Calculated properties

Within r2SCAN meta-GGA, Ni2RhCu [P4/mmm] is found to have a logarithmic volume derivative of the magnetic moment of 1.01 and a bulk modulus of 208 GPa.

Within r2SCAN meta-GGA, NdFe4Al8 [I4/mmm, tetragonal] (remark: 4f moments left out) is found to have a logarithmic volume derivative of the magnetic moment of 1.71 and a bulk modulus of 111 GPa.

Within r2SCAN meta-GGA, V5Cr4Pd [P4/mmm, tetragonal] is found to have a logarithmic volume derivative of the magnetic moment of 4.05 and a bulk modulus of 137 GPa.

MnRh5 [Cmmm] was studied in r2SCAN meta-GGA, where its logarithmic volume derivative of the magnetic moment equals 1.50 and its bulk modulus equals 230 GPa.

Nb3Fe [Pm-3n, cubic] was studied in r2SCAN meta-GGA, where its logarithmic volume derivative of the magnetic moment equals 1.57 and its bulk modulus equals 172 GPa.

Ba3LaPt2O9 [C2/c, monoclinic] was studied in r2SCAN meta-GGA, where its logarithmic volume derivative of the magnetic moment equals 0.12 and its bulk modulus equals 112 GPa.

Within r2SCAN meta-GGA, SrRhV2O8 [P-3m1] is found to have a logarithmic volume derivative of the magnetic moment of 0.11 and a bulk modulus of 79.4 GPa.

TiVC [P3m1, trigonal] was studied in r2SCAN meta-GGA, where its logarithmic volume derivative of the magnetic moment equals 3.04 and its bulk modulus equals 180 GPa.

Within r2SCAN meta-GGA, Y2Sc [C2/m, monoclinic] is found to have a logarithmic volume derivative of the magnetic moment of 0.36 and a bulk modulus of 45.0 GPa.

Cr3NbS8 [R-3m] was studied in r2SCAN meta-GGA, where its logarithmic volume derivative of the magnetic moment equals 0.59 and its bulk modulus equals 50.9 GPa.

ScFeRh4Ga2 [P4/mmm, tetragonal] was studied in r2SCAN meta-GGA, where its logarithmic volume derivative of the magnetic moment equals 0.44 and its bulk modulus equals 198 GPa.

Ca2RhIr3Sb4 [P-4m2, tetragonal] was studied in r2SCAN meta-GGA, where its logarithmic volume derivative of the magnetic moment equals 6.05 and its bulk modulus equals 119 GPa.

CrPt9In2 [P4/mmm, tetragonal] was studied in r2SCAN meta-GGA, where its logarithmic volume derivative of the magnetic moment equals 1.03 and its bulk modulus equals 224 GPa.

Within r2SCAN+rVV10, HfV2Se6 [C2/m, monoclinic] is found to have a logarithmic volume derivative of the magnetic moment of 0.40 and a bulk modulus of 30.9 GPa.

Co5Zn [C2/m, monoclinic] was studied in r2SCAN meta-GGA, where its logarithmic volume derivative of the magnetic moment equals 0.47 and its bulk modulus equals 189 GPa.

MnRh2Cu [P4/mmm, tetragonal] was studied in r2SCAN meta-GGA, where its logarithmic volume derivative of the magnetic moment equals 0.83 and its bulk modulus equals 189 GPa.